Pt2NiZr (I4/mmm, No. 139) was studied in r²SCAN, where its D(EF) with spin-orbit interaction equals 0.45 per eV per atom and its spin-orbit-corrected cohesive energy E_coh equals 5.97 eV per atom.
Within HSE, Pb4AuP2 (C2/m, No. 12) is found to have an E_f of 0.12 eV per atom.
Rh5NbHf2 (Pbam, No. 55) was studied in r²SCAN, where its density of electronic states at εF equals 0.40 per eV per atom.
Within HSE, Ni3Pd2PtMnFe (Pm, No. 6) (at p = 3 GPa) (remark: doubtful: the cell isn't fully relaxed) is found to have a DOS within ~0.2 eV of EF of 0.364 states/eV per atom, a spin polarisation in the vicinity of the Fermi level of -35.24 % and a largest single-site spin moment (m_max) of 4.222 μ_B.